{"formula": "monoclinic SSeW", "sg": "Pm", "case": "sheet, 1 layer", "xc": "r2SCAN+D3(BJ)", "directional harmonic mean hole mass ⟨1/mh*⟩⁻¹ [m_0]": 0.413}
{"formula": "rhombohedral BrClK2", "sg": "R-3m", "xc": "r2SCAN+rVV10", "formation energy relative to the convex hull [meV/atom]": 3, "cohesive energy (E_coh) [eV/atom]": 3.29, "mass density [g/cm3]": 2.47}
{"formula": "tetragonal Pd7V", "sg": "I4/mmm", "case": "+1% uniaxial strain along [110]", "xc": "DFT-r2SCAN", "lowest zone-centre optic mode frequency (negative when imaginary) [cm^-1]": 96.42}
{"formula": "tetragonal GeSi3", "sg": "P-4m2", "case": "vacancy on the silicon sublattice (VSi), site 1c at 0.5 0.5 0.5", "xc": "r2SCAN with HSE06 band edges", "remark": "further charges may be stable", "ε(1-/0) − Ev [eV]": 0.45, "Ec − ε(1-/0) [eV]": 0.48}
{"formula": "MgBeO2", "sg": "Pna21", "case": "Cl on O's site, site 4a at 0.11 0.15 0.43, in the growth that favours it most", "xc": "r2SCAN with HSE06 band edges", "formation energy ΔEf with the Fermi level at the center of the bandgap [eV]": 0.34}
{"formula": "orthorhombic In4RhYb", "sg": "Pmma", "xc": "DFT-r2SCAN", "bare intraband plasma frequency ħω_p [eV]": 3.20, "minimum principal-axis bare plasma energy ħω_p,min [eV]": 2.95, "lowest plasmon energy [eV]": 12.59, "−ε′/ε″ (633 nm)": 0.07, "percentage of solar radiation absorbed by an opaque slab [%]": 40, "visible transmittance T_vis at a film thickness of 10 nm [%]": 14}
{"formula": "CaPd3O4", "sg": "Pm-3n", "case": "holes", "xc": "r2SCAN + SOC", "remark": "The undoped crystal's own electrons and holes change the coefficient by 10 μV/K or more up to 10²⁰ per cm³ at 300 K, up to 10²¹ at 600 K and up to 10²¹ at 900 K, and the second set's often at heavier doping and lower temperature too. Those values, of which some even have their sign reversed, hang on the overlap, and on giving electrons and holes the same relaxation time. r2SCAN can close a real gap", "thermopower at 600 K for a doping level of 1e+18 cm⁻³ [μV/K]": 19, "thermopower at 600 K for a doping level of 1e+19 cm⁻³ [μV/K]": 21, "thermopower at 600 K for a doping level of 1e+20 cm⁻³ [μV/K]": 32, "thermopower at 600 K for a doping level of 1e+21 cm⁻³ [μV/K]": 92}
{"formula": "wadeite-type O9Rb2Si3Ti", "xc": "DFT-r2SCAN", "Rb RMS displacement per axis at 298 K [angstrom]": 0.119, "Ti RMS displacement per axis at 298 K [angstrom]": 0.067, "Si RMS displacement per axis at 298 K [angstrom]": 0.066, "O RMS displacement per axis at 298 K [angstrom]": 0.098}
{"formula": "tetragonal HfIn4Ti5", "sg": "P4/mmm", "xc": "DFT-r2SCAN", "average Hf Bader charge [e]": 0.11, "average Ti Bader charge [e]": 0.69, "average In Bader charge [e]": -0.89}
{"formula": "PtCoO2 (0001) [R-3m]/scandium aluminate (100) [Pnma]", "xc": "r2SCAN+rVV10 with HSE06 band edges", "remark": "this method failed a lab check: a barrier's change between two metals on one substrate", "electron Schottky barrier [eV]": 3.31, "hole Schottky barrier [eV]": 3.23}
{"formula": "monoclinic OSb2Sr4", "sg": "P21/m", "xc": "DFT-HSE06", "calculated smallest direct gap [eV]": 1.10, "calculated Eg^SOC [eV]": 0.98, "calculated minimum direct band gap with spin-orbit coupling [eV]": 0.98}
{"formula": "GeBi4Te7", "sg": "P-3m1", "case": "+4.5% shear strain between [1-100] and [0001]", "xc": "optB88-vdW", "lowest zone-centre optic mode frequency (negative when imaginary) [cm^-1]": -32.25}